DFT results

- BeCdSSe (P3m1), -3.6% (0001) biaxial strain, out-of-plane dimension fixed: DFT-PBEsol average distance from each atom to its closest neighbor 2.239 Å, minimum first-shell distance around Be 2.162 Å, maximum distance from Be to its first-shell neighbors 2.192 Å
- BaMgSiO4 (P63): DFT-r2SCAN ρ$_{calc}$ 3.98 g cm⁻³, signed distance to the hull of all other phases (positive above) 26 meV atom⁻¹, energy of cohesion 5.98 eV/atom
- Y2Tl3O2 (I4/mmm), wavelength: 633, thickness: 10: r2SCAN+rVV10, from the optical spectrum Drude plasma frequency 5.43 eV
- Ba$_{3}$ClF$_{5}$ (R3m): DFT-r2SCAN calculated VBM–CBM gap 5.99 eV
- Sr4Al4Si4H3 (P3m1): DFT-PBEsol E$_{form}$ -0.46 eV/atom
- Na$_{3}$AgO$_{2}$ (Ibam): DFT-HSE06 calculated VBM–CBM gap 2.28 eV
- Tb$_{2}$RuS$_{4}$ (Pbam): DFT-r2SCAN volume 20.0 Å3/atom
- K$_{2}$Zr$_{3}$H$_{14}$ (R$\bar{3}$m): DFT-PBE ρ$_{calc}$ 2.63 g cm⁻³, signed distance to the hull of all other phases (positive above) 111 meV atom⁻¹, energy of cohesion 2.94 eV/atom, density of states at the Fermi level 0.08 per eV per atom